First-principles data

Crystal; Symmetry; Method; Average interband dielectric loss factor ε″ over the 800–2500 nm band
monoclinic Sc7C5; C2/m, No. 12; r2SCAN; 7.7
rhombohedral Y8Si3Te3S; R-3m, No. 166; r2SCAN+rVV10; 13
ZrSi; Pnma; r2SCAN; 40
orthorhombic ScAlB4; Pbam, No. 55; r2SCAN; 30
tetragonal Y2MgNi3Ge4; P-4m2, No. 115; r2SCAN; 25
Fe2CoInN; P4/mmm; r2SCAN; 27
VNi2Al5; I4/mmm; r2SCAN; 24
tetragonal Ta2Pd9Al; P4/mmm, No. 123; r2SCAN; 25
Ta4SiC2; Cmcm; r2SCAN; 50
orthorhombic Cu3TiTe2S2; Cmm2, No. 35; r2SCAN; 3.4
monoclinic LaPt3Au9; C2/m, No. 12; r2SCAN; 35
tetragonal Ti2MoCo; P4/mmm, No. 123; r2SCAN; 36
IrPd3; I4/mmm; r2SCAN; 95
tetragonal MgV4Ru5; P4/mmm, No. 123; r2SCAN; 42
orthorhombic KLa4Te5; Immm, No. 71; r2SCAN+rVV10; 9.0
tetragonal Sr2CuAu4Ge3; P-4m2, No. 115; r2SCAN; 25
hexagonal ScPt3; P63/mmc, No. 194; r2SCAN; 36
hexagonal Sc6RuBi2; P-62m, No. 189; r2SCAN; 31
Mg2Pd8Ag; C2/m; r2SCAN; 46
tetragonal GdAu2Si2; I4/mmm, No. 139; r2SCAN; 25
orthorhombic ScHf2Cu4Si4; Immm, No. 71; r2SCAN; 23
monoclinic La2Ru3B5; C2, No. 5; r2SCAN; 24
orthorhombic PdCuAuGa; Pmmm, No. 47; r2SCAN; 23
Ce2Rh3Be; R-3m; r2SCAN; 43